Calculated properties

r2SCAN run on Li6PO5Cl (space group F-43m) finished: conventional cell volume = 552.8 Å³, number of formula units Z = 4, volume per atom = 10.63 Å³
PBEsol run on Sn2TiGa3N2 (space group P3m1, No. 156) finished: conventional cell volume (8 atoms) = 153.4 Å³
r2SCAN run on C14 LuMg2 (space group P63/mmc) finished: conventional cell volume (12 atoms) = 296.8 Å³, volume per atom = 24.73 Å³
MACE-MPA-0 (machine-learned potential) run on InFeHf2 (space group P4/mmm, No. 123) finished: conventional cell volume (4 atoms) = 74.40 Å³, volume per atom = 18.60 Å³
r2SCAN run on InGaSb2 (space group C222) finished: conventional cell volume = 204.6 Å³, number of formula units Z = 2
r2SCAN run on InAlSe3 (space group Cc) finished: conventional cell volume = 554.8 Å³, number of atoms in the cell = 20
PBEsol run on CsKRb2Br4F4 (space group Amm2) finished: conventional cell volume = 641.8 Å³, number of atoms in the cell = 24
r2SCAN run on Be4Si2BPN8 (space group P1, No. 1) finished: conventional cell volume = 124.5 Å³, number of formula units Z = 1
r2SCAN+rVV10 run on Na4SeS (space group I41/amd, No. 141) finished: conventional cell volume = 579.1 Å³, number of formula units Z = 4
HSE06 run on HfZn3Mg3O8 (space group C2/m, No. 12) finished: conventional cell volume = 318.4 Å³, number of atoms in the cell = 30, volume per atom = 10.61 Å³
PBE+D3 run on Cd3F2Br2Cl2 (space group Fmmm) finished: conventional cell volume = 1047 Å³, number of atoms in the cell = 36
PBEsol run on TaLi2SbO6 (space group R3, No. 146) finished: conventional cell volume (hexagonal axes) = 313.3 Å³, number of atoms in the cell = 30